Simulation summary

Compound & Space group & Theory & RI (long-wavelength limit) & High-frequency dielectric constant ε$_{∞}$ & n(589 nm) & Long-wavelength refractive-index anisotropy & Double refraction for 589 nm light & Abbe number (ν$_{d}$) \\
\hline
C$_{16}$H$_{16}$Cl$_{2}$O$_{2}$Sn & #9 & r²SCAN+rVV10 shifted to the HSE06 gap & 1.73 & 2.98 & 1.76 & 0.040 & 0.046 & 30 \\
NiMnTi2O6 & R3 & r²SCAN+U shifted to the HSE06 gap & 2.26 & 5.10 & 2.36 & 0.121 & 0.135 & 16 \\